{"compound": "NiRuAl2", "space_group": "Fm-3m", "method": "PBE", "bulk modulus [GPa]": 181}
{"compound": "L10 PdPt", "space_group": "P4/mmm", "method": "PET-OMAD-S (machine-learned potential)", "bulk modulus [GPa]": 238}
{"compound": "BeZn2Se3", "space_group": "#119", "method": "PET-OMAD-S (machine-learned potential)", "bulk modulus [GPa]": 67}
{"compound": "Li", "space_group": "#225", "method": "vdW-DF2", "bulk modulus [GPa]": 15, "lab value": "Li (Im-3m): bulk modulus 11.6 GPa (300 K)"}